compound; space group; theory; result
Sc4Se4TeS; C2/m; rev-vdW-DF2; "unit cell volume 489.9 Å³; number of formula units Z 2"
B2 cesium bromide; -; PBEsol+D3; "conventional cell volume (2 atoms) 76.23 Å³; volume per atom 38.12 Å³"
tetragonal InZrSc2; P4/mmm, no. 123; WC; "volume of the unit cell 89.65 Å³; number of atoms in the cell 4"
SrMg2Sb2; P-3m1; PET-OMat-S (machine-learned potential); "unit cell volume 154.1 Å³; number of atoms in the cell 5"
monoclinic SnSbAs2; Cm, no. 8; DFT (LDA); "volume of the unit cell (8 atoms) 193.0 Å³; volume per atom 24.12 Å³"
trigonal ordered Cd0.5Zn0.5Te; P3m1, no. 156; Stillinger-Weber (force field); volume of the conventional unit cell (4 atoms) 124.1 Å³
monoclinic SnSi7; Pm, no. 6; PET-OMat-S (machine-learned potential); "cell volume 176.5 Å³; number of formula units Z 1"
tetragonal PtCuCaSi2; I-4m2, no. 119; MS1; unit cell volume (10 atoms) 167.0 Å³
MgCuSn; F-43m; DFT-PBEsol; "cell volume V 233.2 Å³; number of formula units Z 4"
rhombohedral LuYLa2O6; R3, no. 146; DFT-PBEsol; "unit cell volume (hexagonal axes) 462.9 Å³; number of atoms in the cell 30; volume per atom 15.43 Å³"
cubic FeSb3O6; Ia-3, no. 206; r2SCAN+U+rVV10; "unit cell volume 1134 Å³; number of formula units Z 8"
β-nickel monoaluminide; -; DFT (LDA); unit-cell volume (2 atoms) 22.50 Å³
Bi2SeS2; R-3m; r2SCAN+rVV10; "conventional cell volume (hexagonal axes) 407.2 Å³; number of atoms in the cell 15"
tetragonal NiPt9Ta2; P4/mmm, no. 123; SevenNet-0 (machine-learned potential); cell volume V (Z = 1) 185.9 Å³
triclinic Ga6CuSb7Te8Cl24; P-1, no. 2; r2SCAN+D4; "conventional cell volume (46 atoms) 1403 Å³; volume per atom 30.51 Å³"
Co2GaGe2; P3m1; DFT-r2SCAN; unit cell volume (5 atoms) 66.75 Å³
tetragonal In2GeTe; P-4m2, no. 115; r2SCAN+rVV10; unit cell volume (4 atoms) 128.7 Å³
BaCaPb; Pnma; r2SCAN+rVV10; "unit-cell volume 458.3 Å³; number of formula units Z 4"
alpha-PbO2-type GeO2; Pbcn; LAK; "cell volume V (12 atoms) 111.3 Å³; volume per atom 9.274 Å³"
monoclinic MnGeSe4; C2/m, no. 12; rVV10; "unit cell volume (12 atoms) 264.4 Å³; volume per atom 22.03 Å³"
monoclinic VMg2Se4F; C2/m, no. 12; r2SCAN+rVV10; cell volume (96 atoms) 1805 Å³
tetragonal TiAg2CaS4; I-42m, no. 121; DFT-r2SCAN; cell volume V (Z = 2) 388.2 Å³
cubic Fe4HfTi; F-43m, no. 216; PET-OMat-S (machine-learned potential); "volume of the unit cell 322.9 Å³; number of formula units Z 4"
tetragonal Al2S2Te; I4_1md, no. 109; r2SCAN+D4; "unit-cell volume 504.9 Å³; number of formula units Z 4; volume per atom 25.24 Å³"